First-principles data

wurtzite beryllium telluride, V(Te) center
functional: r2SCAN with HSE06 band edges
remark: further charges may be stable
zero phonon line (electron capture at charge +1): 1.66 eV
relaxation energy (electron capture at charge +1): 0.49 eV
mean phonon energy (electron capture at charge +1): 25 meV
lower bound on the Huang Rhys factor (electron capture at charge +1): 19.1
classical barrier to nonradiative capture (electron capture at charge +1): 0.70 eV
emission peak if radiative (electron capture at charge +1): 1.17 eV

AuPd5Se8 (F-43m)
functional: r2SCAN
field gradient Vzz (Au): 0.00 ×10²¹ V/m²

matlockite-type strontium fluorochloride, Cl(i) center, at the allowed chemical potentials that minimize its formation energy
functional: r2SCAN with HSE06 band edges
remark: further charges may be stable
formation energy with Fermi level in mid gap: 2.81 eV

CaY2Al (P4/mmm)
functional: r2SCAN
states at the Fermi level per eV per atom of its element (Ca 3d): 0.52
states at the Fermi level per eV per atom of its element (Y 4d): 0.83
states at the Fermi level per eV per atom of its element (Al 3p): 0.21

PdCo2Te6 (P-31m)
functional: r2SCAN+rVV10
mean Bader charge (Co): 0.12 e
mean Bader charge (Pd): -0.20 e
mean Bader charge (Te): -0.01 e

non-crystalline Si–As–Se (11 at.% Si, 6 at.% As and 83 at.% Se)
functional: r2SCAN+rVV10
remark: a learned potential made the glass
density: 3.92 g/cm³

Na2K3RbBr6 (C2/m)
functional: r2SCAN+rVV10 shifted to the HSE06 gap
refractive index at long wavelengths: 1.63
electronic permittivity: 2.67
refractive index at 589 nm: 1.66
birefringence at long wavelengths: 0.001
birefringence at 589 nm: 0.002
Abbe number: 37

PbSn5O8 (P-1)
functional: r2SCAN+rVV10
mean electron effective mass: 1.09 electron masses

rutile SnO2 (P42/mnm), In on Sn's site next to Nb on Sn's site
functional: HSE06
remark: shallow levels aren't counted
highest stable charge: 1 e
lowest stable charge: 0 e

Pt3MnO6 (Cmmm)
functional: r2SCAN+U
sizes of spin moments (with spin-orbit coupling, Mn): 4.29 μB

Sc2RuSnC (P4/mmm)
functional: r2SCAN
field gradient Vzz (Sc): -7.79 ×10²¹ V/m²
field gradient's asymmetry (Sc): 0.55
quadrupole coupling size (Sc): 41.4 MHz
highest NQR line (Sc): 8.60 MHz
field gradient Vzz (Ru): -16.6 ×10²¹ V/m²
field gradient's asymmetry (Ru): 0.00

α-strontium metasilicate (C2/c), ε_biax = +1.6% in the (100) plane
functional: PET-OMAD-S (machine-learned potential)
lowest optical phonon at the zone centre (negative if imaginary): 78.50 cm⁻¹